{"compound": "Pd1 Rh1 Si2 Sr1", "space_group": "No. 119", "method": "r²SCAN", "E above hull [meV per atom]": 45, "cohesive energy per atom [eV per atom]": 4.96, "electronic DOS g(EF) [per eV per atom]": 0.58, "Sommerfeld parameter γ from the bare DOS at EF [mJ/(mol K²)]": 6.85, "mass per unit volume [g/cm^3]": 6.48}
{"compound": "Ga4 Ni1 Ru2 Sc1", "space_group": "No. 166", "method": "r²SCAN", "E above hull [meV per atom]": 110, "cohesive energy per atom [eV per atom]": 4.50, "electronic DOS g(EF) [per eV per atom]": 0.31, "Sommerfeld parameter γ from the bare DOS at EF [mJ/(mol K²)]": 5.76, "mass per unit volume [g/cm^3]": 8.32}
{"compound": "Ni9 Si2 Zn1", "space_group": "No. 123", "method": "r²SCAN", "E above hull [meV per atom]": 9, "cohesive energy per atom [eV per atom]": 4.72, "electronic DOS g(EF) [per eV per atom]": 0.60, "Sommerfeld parameter γ from the bare DOS at EF [mJ/(mol K²)]": 17.0, "mass per unit volume [g/cm^3]": 8.47}
{"compound": "Pd1 Rh1 Ru1", "space_group": "No. 129", "method": "r²SCAN", "E above hull [meV per atom]": 43, "cohesive energy per atom [eV per atom]": 5.24, "electronic DOS g(EF) [per eV per atom]": 1.15, "Sommerfeld parameter γ from the bare DOS at EF [mJ/(mol K²)]": 8.13, "mass per unit volume [g/cm^3]": 12.24}
{"compound": "Au3 La6 N2", "space_group": "No. 139", "method": "r²SCAN", "E above hull [meV per atom]": 87, "cohesive energy per atom [eV per atom]": 4.94, "electronic DOS g(EF) [per eV per atom]": 1.06, "Sommerfeld parameter γ from the bare DOS at EF [mJ/(mol K²)]": 27.4, "mass per unit volume [g/cm^3]": 8.10, "formation energy with SOC [eV per atom]": -1.005}
{"compound": "Cu11 In9", "space_group": "No. 10", "method": "r²SCAN", "E above hull [meV per atom]": 9, "cohesive energy per atom [eV per atom]": 3.27, "electronic DOS g(EF) [per eV per atom]": 0.22, "Sommerfeld parameter γ from the bare DOS at EF [mJ/(mol K²)]": 10.2, "mass per unit volume [g/cm^3]": 8.65, "experiment": "Cu11 In9 (CuAl type, C2/m): density = 8.61 g/cm³ (single crystal, X-ray density, X-ray diffraction)"}
{"compound": "Pd1 Te4 Zr2", "space_group": "No. 12", "method": "r²SCAN+rVV10", "E above hull [meV per atom]": 43, "cohesive energy per atom [eV per atom]": 4.69, "electronic DOS g(EF) [per eV per atom]": 0.27, "Sommerfeld parameter γ from the bare DOS at EF [mJ/(mol K²)]": 4.41, "mass per unit volume [g/cm^3]": 7.21, "formation energy with SOC [eV per atom]": -0.907}
{"compound": "La3Al2Si4", "space_group": "C2/m", "method": "r²SCAN", "E above hull [meV per atom]": 94, "cohesive energy per atom [eV per atom]": 4.82, "electronic DOS g(EF) [per eV per atom]": 0.46, "Sommerfeld parameter γ from the bare DOS at EF [mJ/(mol K²)]": 9.72, "mass per unit volume [g/cm^3]": 4.82}
{"compound": "Ta2NbMo3", "space_group": "P4/mmm", "method": "r²SCAN", "E above hull [meV per atom]": 2, "cohesive energy per atom [eV per atom]": 6.72, "electronic DOS g(EF) [per eV per atom]": 0.56, "Sommerfeld parameter γ from the bare DOS at EF [mJ/(mol K²)]": 7.92, "mass per unit volume [g/cm^3]": 12.35, "formation energy with SOC [eV per atom]": -0.182}
{"compound": "Zr5TiRu4", "space_group": "P4/mmm", "method": "r²SCAN", "E above hull [meV per atom]": 35, "cohesive energy per atom [eV per atom]": 6.40, "electronic DOS g(EF) [per eV per atom]": 0.43, "Sommerfeld parameter γ from the bare DOS at EF [mJ/(mol K²)]": 10.1, "mass per unit volume [g/cm^3]": 8.42}
{"compound": "Al4 Ba2 Cu1 Ga3", "space_group": "No. 115", "method": "r²SCAN", "E above hull [meV per atom]": 61, "cohesive energy per atom [eV per atom]": 3.44, "electronic DOS g(EF) [per eV per atom]": 0.34, "Sommerfeld parameter γ from the bare DOS at EF [mJ/(mol K²)]": 8.1, "mass per unit volume [g/cm^3]": 4.92}
{"compound": "Mn1 Pt3 Rh2", "space_group": "No. 15", "method": "r²SCAN", "E above hull [meV per atom]": 60, "cohesive energy per atom [eV per atom]": 5.47, "electronic DOS g(EF) [per eV per atom]": 1.05, "Sommerfeld parameter γ from the bare DOS at EF [mJ/(mol K²)]": 14.82, "mass per unit volume [g/cm^3]": 16.08, "formation energy with SOC [eV per atom]": -0.277}
{"compound": "CaLa2In2", "space_group": "P4/mbm", "method": "r²SCAN", "E above hull [meV per atom]": 49, "cohesive energy per atom [eV per atom]": 3.50, "electronic DOS g(EF) [per eV per atom]": 0.74, "Sommerfeld parameter γ from the bare DOS at EF [mJ/(mol K²)]": 8.70, "mass per unit volume [g/cm^3]": 5.38}
{"compound": "Ca3Y5S8", "space_group": "R-3m", "method": "r²SCAN", "E above hull [meV per atom]": 17, "cohesive energy per atom [eV per atom]": 5.48, "electronic DOS g(EF) [per eV per atom]": 0.34, "Sommerfeld parameter γ from the bare DOS at EF [mJ/(mol K²)]": 12.8, "mass per unit volume [g/cm^3]": 3.94}
{"compound": "Ni6 Se2 Sn1", "space_group": "No. 107", "method": "r²SCAN", "E above hull [meV per atom]": 48, "cohesive energy per atom [eV per atom]": 4.22, "electronic DOS g(EF) [per eV per atom]": 0.50, "Sommerfeld parameter γ from the bare DOS at EF [mJ/(mol K²)]": 10.62, "mass per unit volume [g/cm^3]": 8.37, "formation energy with SOC [eV per atom]": -0.196}
{"compound": "Ga2 Ir1 Sr1 Zn1", "space_group": "No. 123", "method": "r²SCAN", "E above hull [meV per atom]": 87, "cohesive energy per atom [eV per atom]": 3.68, "electronic DOS g(EF) [per eV per atom]": 0.58, "Sommerfeld parameter γ from the bare DOS at EF [mJ/(mol K²)]": 6.85, "mass per unit volume [g/cm^3]": 7.27, "formation energy with SOC [eV per atom]": -0.460}
{"compound": "Ag6 F12 U1", "space_group": "No. 148", "method": "r²SCAN", "E above hull [meV per atom]": 48, "cohesive energy per atom [eV per atom]": 3.74, "electronic DOS g(EF) [per eV per atom]": 0.36, "Sommerfeld parameter γ from the bare DOS at EF [mJ/(mol K²)]": 16.1, "mass per unit volume [g/cm^3]": 5.97, "formation energy with SOC [eV per atom]": -1.999}
{"compound": "Hg1 Sc1 Y1", "space_group": "No. 11", "method": "r²SCAN", "E above hull [meV per atom]": 26, "cohesive energy per atom [eV per atom]": 3.31, "electronic DOS g(EF) [per eV per atom]": 0.37, "Sommerfeld parameter γ from the bare DOS at EF [mJ/(mol K²)]": 2.61, "mass per unit volume [g/cm^3]": 7.29, "formation energy with SOC [eV per atom]": -0.504}
{"compound": "LiLa2PtO6", "space_group": "P21/c", "method": "r²SCAN", "E above hull [meV per atom]": 0.0, "cohesive energy per atom [eV per atom]": 5.69, "electronic DOS g(EF) [per eV per atom]": 0.35, "Sommerfeld parameter γ from the bare DOS at EF [mJ/(mol K²)]": 8.2, "mass per unit volume [g/cm^3]": 7.73, "formation energy with SOC [eV per atom]": -2.487}
{"compound": "Al2 Ba1 Ir1", "space_group": "No. 166", "method": "r²SCAN", "E above hull [meV per atom]": 38, "cohesive energy per atom [eV per atom]": 4.73, "electronic DOS g(EF) [per eV per atom]": 0.64, "Sommerfeld parameter γ from the bare DOS at EF [mJ/(mol K²)]": 6.00, "mass per unit volume [g/cm^3]": 6.50, "formation energy with SOC [eV per atom]": -0.642}
{"compound": "Bi1 Hf1 Ti4", "space_group": "No. 12", "method": "r²SCAN", "E above hull [meV per atom]": 9, "cohesive energy per atom [eV per atom]": 4.69, "electronic DOS g(EF) [per eV per atom]": 0.64, "Sommerfeld parameter γ from the bare DOS at EF [mJ/(mol K²)]": 9.06, "mass per unit volume [g/cm^3]": 8.30, "formation energy with SOC [eV per atom]": -0.104}
{"compound": "Nb4GeSiC2", "space_group": "P-6m2", "method": "r²SCAN", "E above hull [meV per atom]": 34, "cohesive energy per atom [eV per atom]": 6.79, "electronic DOS g(EF) [per eV per atom]": 0.33, "Sommerfeld parameter γ from the bare DOS at EF [mJ/(mol K²)]": 6.16, "mass per unit volume [g/cm^3]": 7.28}
{"compound": "Ca3 Sn1", "space_group": "No. 194", "method": "r²SCAN", "E above hull [meV per atom]": 50, "cohesive energy per atom [eV per atom]": 2.90, "electronic DOS g(EF) [per eV per atom]": 0.28, "Sommerfeld parameter γ from the bare DOS at EF [mJ/(mol K²)]": 2.60, "mass per unit volume [g/cm^3]": 3.18, "formation energy with SOC [eV per atom]": -0.524}
{"compound": "Ba1 Ge2 Rh2", "space_group": "No. 14", "method": "r²SCAN", "E above hull [meV per atom]": 16, "cohesive energy per atom [eV per atom]": 4.94, "electronic DOS g(EF) [per eV per atom]": 0.35, "Sommerfeld parameter γ from the bare DOS at EF [mJ/(mol K²)]": 4.10, "mass per unit volume [g/cm^3]": 7.44}